Simulation summary

Calculations on HfZr2Co3 (P-3m1) with hybrid DFT (HSE06) (remark: doubtful; another spin order may be lower) yield a net magnetic moment per formula unit of 2.89 μB. Calculations on C14 Laves phase TiCr₂ with HSE06+D3 yield a magnetic moment per formula unit of 0.2 μB. With r²SCAN+rVV10, we obtain for NiRh2Se4 (C2/m) a net magnetic moment of 0.00 μB per formula unit. Calculations on Bi₆CrO₁₂ (R3̄) with DFT (r2SCAN) yield a magnetic moment per formula unit of 0.00 μB. With DFT (r2SCAN), we obtain for MnN₂ (P4̄m2) a magnetic moment per formula unit of 0.00 μB. With DFT (r2SCAN), we obtain for Pb4Zr9N6 (P-3m1) a total spin moment of 0.00 μB per formula unit. With r²SCAN+U, we obtain for CsTlUCl₆ (P3̄1c) a total spin moment of 2.00 μB/formula unit. Calculations on KCuSi₄O₉ (C2/m) with DFT (r2SCAN) yield a magnetic moment of 0.00 μB per formula unit. With DFT (r2SCAN), we obtain for Fe5Ge6Te6 (P-3m1) (remark: the magnetic order is undecided) a net magnetic moment of 11.35 μB/formula unit. With r²SCAN+rVV10, we obtain for tellurium trioxide (P6₃22) a magnetic moment of 0.00 μB/formula unit. With PBE+U, we obtain for YFe₄Co₃O₁₂ (Im3̄) (remark: another spin order may be lower) a magnetic moment per formula unit of 4.0 μB. With DFT (r2SCAN), we obtain for Cu4Cd2Zn (R-3) a magnetic moment of 0.00 μB/formula unit. Calculations on CoCO3 (R-3c) with r²SCAN+U yield a magnetic moment of 0.00 μB per formula unit. Calculations on CrCoPt₆ (P4mm) with LDA (VWN) yield a total spin moment of 0.00 μB per formula unit. Calculations on Ba(HF₂)F (P4₂/mnm) with r²SCAN+rVV10 yield a magnetic moment per formula unit of 0.00 μB. With hybrid DFT (HSE06), we obtain for vanadium dioxide(M1) a total magnetic moment of 1.00 μB per formula unit. With DFT (r2SCAN), we obtain for CoSi (Pmmn) (remark: another spin order may be lower) a total magnetic moment of 0.61 μB per formula unit. With vdW-DF3-opt2, we obtain for Zr₅As₂Te₄ (R3̄m) a total magnetic moment of 0.00 μB per formula unit. With WC, we obtain for Mn3Fe2Ni5 (P4/mmm) (remark: another spin order may be lower) a magnetic moment per formula unit of 20.25 μB. Calculations on CaLa₂Al (P4/mmm) with DFT (r2SCAN) yield a net magnetic moment of 0.00 μB/formula unit. Calculations on CuSc₂Te₂F₄ (Pmma) with DFT (r2SCAN) yield a magnetic moment per formula unit of 0.00 μB. With DFT (r2SCAN), we obtain for LiSrScN2 (P21/c) a magnetic moment of 0.00 μB per formula unit. Calculations on Cr₈Co (I4/mmm) with DFT (r2SCAN) (remark: other calculations of this phase find no net moment) yield a net magnetic moment of 3.24 μB/formula unit. Calculations on WCr (Pm-3m) with DFT (r2SCAN) (remark: the magnetic order is undecided) yield a magnetic moment per formula unit of 0.1 μB. With EV93, we obtain for cubic perovskite thallium manganese chloride (Pm3̄m) a total magnetic moment of 0.00 μB per formula unit. With DFT (r2SCAN), we obtain for AlV₃Mo₆S₁₈ (P6₃/mmc) (remark: the magnetic order is undecided) a total magnetic moment per formula unit of 0.00 μB. Calculations on LiCuSc₂S₄ (P2/m) with DFT (r2SCAN) yield a total spin moment of 0.00 μB/formula unit. Calculations on Ba₆Au₂AsI₃ (C2/m) with r²SCAN+rVV10 yield a magnetic moment of 0.00 μB per formula unit. With DFT (r2SCAN), we obtain for Fe₂Pt₃Bi (I4/mmm) (remark: the magnetic order is undecided) a total magnetic moment of 0.00 μB per formula unit. With DFT-LDA, we obtain for inverse Heusler Mn₂FeAl (remark: doubtful; another spin order may be lower) a net magnetic moment of 1.19 μB/formula unit. Calculations on Ni₃Pd (Pmmn) with DFT (PBEsol) (remark: another spin order may be lower) yield a total spin moment of 2.37 μB/formula unit. With DFT (r2SCAN), we obtain for LuPd₂Cd (Fm3̄m) a net magnetic moment per formula unit of 0.00 μB.